Computed values

According to r²SCAN+U, bismuth ferrite (BiFeO3) (R-3, #148) has a magnetic moment per formula unit of 0.00 μB.
At the r²SCAN+rVV10 level, S1 Sc2 Zn1 (Cmcm, #63) shows a total spin moment per formula unit of 0.00 μB.
At the DFT (LDA) level, Cr1 Mo2 N1 Pt1 (P4/mmm, #123) shows a total magnetic moment per formula unit of 0.00 μB.
At the DFT-r2SCAN level, WRuCo4 (F-43m) (remark: another spin order may be lower) shows a net magnetic moment of 7.59 μB per formula unit.
According to BLYP, chalcopyrite AgFeSe2 (remark: in its own antiferromagnetic order) has a total spin moment of 0.00 μB/formula unit.
According to LAK, Cd1 F6 In1 Mo1 (P312, #149) (remark: another spin order may be lower) has a net moment of 3.00 μB/formula unit.
At the DFT-r2SCAN level, Cu2 Fe1 Pt3 (Cmmm, #65) shows a net moment per formula unit of 0.00 μB.
According to r²SCAN+SOC, γ′-tetracobalt nitride has a magnetic moment per formula unit of 6.73 μB.
According to DFT-HSE06, Mn1 O3 Pb2 (P-3m1, #164) (remark: doubtful: the result may owe much to the strain of another method's geometry; another spin order may be lower) has a total magnetic moment of 4.25 μB/formula unit.
At the r²SCAN+U level, LuYCr2O8 (F222) shows a total magnetic moment per formula unit of 2.00 μB.
According to rev-vdW-DF2, Cl2 Mn1 N3 S1 Se1 (P-1, #2) (remark: another spin order may be lower) has a net magnetic moment of 2.0 μB/formula unit.
According to PBE0, EuIn2As2 (P63/mmc) has a total magnetic moment of 7.0 μB/formula unit.
According to revTPSS, ScTi2NiO6 (R3) (remark: another spin order may be lower) has a magnetic moment per formula unit of 0.99 μB.
At the DFT (LDA) level, Cu3 Fe1 (P4/mmm, #123) shows a net moment per formula unit of 0.00 μB.
According to DFT-r2SCAN, Cd1 N4 Ta2 (Fd-3m, #227) has a total spin moment per formula unit of 0.00 μB.
At the DFT (LDA) level, Ni2Ir4GaAl (P4/mmm) shows a total spin moment per formula unit of 0.00 μB.